First-principles data

Crystal; Symmetry; System; measured; Functional; Remark; Result
Pt3In2Si; Cmcm; -; -; r2SCAN; -; states at Fermi level with spin-orbit coupling 0.31 per eV per atom
BaSr2O3; No. 71; O vacancy, site 2d at 0.5 0 0.5, in the growth that favours it most; -; r2SCAN with HSE06 band edges; further charges may be stable; "formation energy with Fermi level at valence band top (charge +2) -4.48 eV; formation energy with Fermi level at valence band top (charge +1) -2.37 eV"
Mn2SiSe4; Pnma; at 300 K; -; r2SCAN; -; "median free path (heat carriers) 23 nm; median speed (heat carriers) 2.1 km/s; median lifetime (heat carriers) 9.3 ps"
CsGdSeS; No. 10; 1 + 1 superlattice; -; PBEsol+U; -; net magnetic moment 1.75 μB per atom
amorphous SiO2/HfO2 interface modified by an oxide layer of 50 at.% Ga and 50 at.% Ra on a cation basis; -; -; -; r2SCAN; a learned potential made the glass; "threshold shift -0.599 V; added thickness 2.90 Å; energy per cation from its crystalline oxide -0.737 eV"
BN; No. 216; Mg–vacancy complex (Mg_B–V_B); -; HSE06; "Mg_B–v_B(0) can rearrange into a lower defect; Mg_B–v_B can rearrange into a lower defect"; binding energy (positive if they attract) (Mg_B(0) + v_B(0) → Mg_B–v_B(0)) 1.27 eV
K2LiGaF6; No. 225; Li vacancy; -; r2SCAN with HSE06 band edges; further charges may be stable; "unpaired electrons (charge 0) 1; unpaired electrons (charge -1) 0.00"
KCuAl2Cl8; R-3; -; -; r2SCAN+rVV10; -; "nearest neighbours (Al–Cl) 2.14 Å; nearest neighbours (Cu–Cl) 2.53 Å; nearest neighbours (K–Cl) 3.55 Å"
FrMo(SO4)2; No. 147; -; -; r2SCAN+U; -; formation energy -1.85 eV per atom
BaMgPd2Zn; I-4m2; -; -; PBEsol; -; "lowest optical phonon at the zone centre (negative if imaginary) 82.73 cm⁻¹; resistivity from phonons at 300 K (in the basal plane) 11.96 μΩ cm; resistivity from phonons at 300 K (along c) 26.27 μΩ cm; electron-phonon coupling constant λ 0.223; electrons' mean free path at 300 K 14.46 nm"
3R-WS2; No. 160; at 3 GPa; WS2 (3R, R3m) at ambient pressure: smallest direct gap = 2.06 eV (77 K, A exciton transition energy, exciton binding not added); HSE06+D3(BJ); -; theoretical smallest direct gap 2.458 eV
Ba2MgB6O12; R-3; -; -; r2SCAN; -; static dielectric constant 7.3
Li5Ni3Ti2O10; No. 2; -; -; r2SCAN+U shifted to the HSE06 gap; -; "theoretical onset above band gap 0.12 eV; onset of direct absorption at 10 per μm 2.24 eV; efficiency of an ideal solar cell 0.5 μm thick by direct absorption 20.6 %"
Mg2LaZn4; No. 139; -; -; PBEsol; -; "density of states within about 0.2 eV of the Fermi level 0.442 states/eV per atom; elastic constant C11 124.0 GPa; elastic constant C12 40.98 GPa; elastic constant C13 35.83 GPa; elastic constant C33 85.44 GPa; elastic constant C44 -10.43 GPa"
MnNiPd14; P4/mmm; -; -; r2SCAN; -; "states at the Fermi level per eV per atom of its element (Mn 3d) 0.10; states at the Fermi level per eV per atom of its element (Ni 3d) 1.84; states at the Fermi level per eV per atom of its element (Pd 4d) 0.97"
orthorhombic BaSi2; -; +1.5% uniaxial strain along [001], other dimensions held; unstrained BaSi2 (Pnma): band gap = 1.3 eV; TASK; -; theoretical band gap 1.48 eV
MoRu6Ga5; No. 71; 99Ru Mössbauer spectrum; -; r2SCAN; -; mean isomer shift against Ru metal -0.51 mm/s
CaPt12B6; R-3m; -; -; r2SCAN; -; states at the Fermi level 0.30 per eV per atom
C2H5NS; No. 14; -; -; r2SCAN+rVV10; -; formation energy -0.18 eV per atom
Nb4Zn5; No. 139; -; -; r2SCAN; -; "field gradient Vzz (Nb) 4.94 ×10²¹ V/m²; field gradient's asymmetry (Nb) 0.79; quadrupole coupling size (Nb) 38.3 MHz; highest NQR line (Nb) 6.04 MHz"
HfTa2Sn; No. 11; -; -; r2SCAN; -; "plasma frequency 3.82 eV; rms Fermi velocity 4.53 ×10⁵ m/s; resistivity times mean free path 16.1 ×10⁻¹⁶ Ω m²; lowest plasma frequency 2.37 eV; highest plasma frequency 4.77 eV; resistivity times mean free path along best axis 10.4 ×10⁻¹⁶ Ω m²"
YLaO3; R32; -; -; PBEsol; -; theoretical smallest direct gap 4.182 eV
ScPd4Zn3; No. 166; -; -; r2SCAN; -; "colour CIELAB (L*) 76; colour CIELAB (a*) 5; colour CIELAB (b*) 2; colour CIELAB (C*) 5"
Sr2NdTaO6; No. 14; CB electrons; -; HSE06; -; "Seebeck coefficient at 900 K (doping 1e+18 per cm³) -702 μV/K; Seebeck coefficient at 900 K (doping 1e+19 per cm³) -505 μV/K; Seebeck coefficient at 900 K (doping 1e+20 per cm³) -318 μV/K; Seebeck coefficient at 900 K (doping 1e+21 per cm³) -164 μV/K"
InAl3P2As2; Cm; -; -; GAM; -; volume 23.5 Å³ per atom
MgMn2N2; C2/m; -; -; r2SCAN; -; net magnetic moment 0.00 μB per atom
Sr3Ir; No. 63; -; -; r2SCAN+rVV10; -; volume 35.8 Å³ per atom
Mn2FePtNi2; P4mm; -; -; MACE-MPA-0 (machine-learned potential); -; formation energy -0.10 eV per atom
CaMg5Cu2; Immm; -; -; r2SCAN; -; volume 21.5 Å³ per atom
Rb2PdF4; No. 123; -; -; HSE06; -; "theoretical least direct gap 3.86 eV; theoretical band gap with spin-orbit coupling 3.79 eV"
Sc2W3Si4; No. 14; -; -; r2SCAN; -; "states at the Fermi level per eV per atom of its element (Sc 3d) 0.29; states at the Fermi level per eV per atom of its element (W 5d) 0.52; states at the Fermi level per eV per atom of its element (Si 3p) 0.069"
CaPt2Al3; No. 191; -; -; r2SCAN; -; "interband ε2 (0.5 eV) 118; interband ε2 (0.75 eV) 76; interband ε2 (1 eV) 43; interband ε2 (1.25 eV) 29; interband ε2 (1.5 eV) 22; interband ε2 (2 eV) 9.0"